Simulation summary

formula  space group  theory  result  observed
monoclinic MnNi$_{2}$S$_{6}$  C2/m, monoclinic  r2SCAN+rVV10 shifted to the HSE06 gap  refractive index at 589 nm (at 5° from b) 4.30; refractive index at 589 nm (at 54° from c) 4.08; refractive index at 589 nm (at 28° from a) 3.66  -
CsIr(SO4)2  C2/m  r2SCAN shifted to the HSE06 gap  refractive index at 589 nm (at 39° from a) 1.72; refractive index at 589 nm (at 31° from c) 1.74; refractive index at 589 nm (along b) 1.75  -
trigonal PuCs$_{2}$Cl$_{6}$  P-3m1, trigonal  r2SCAN+rVV10 shifted to the HSE06 gap  refractive index at 589 nm (across c) 1.83; refractive index at 589 nm (along c) 1.78  refractive index = 1.699 (at 589 nm, least principal value), refractive index = 1.728 (at 589 nm, middle principal value)
monoclinic Bi$_{3}$YS$_{6}$  P2$_{1}$/m, monoclinic  r2SCAN+rVV10 shifted to the HSE06 gap  refractive index at 589 nm (nearly perpendicular to the ab plane) 3.56; refractive index at 589 nm (along b) 3.57; refractive index at 589 nm (at 8° from a) 3.66  -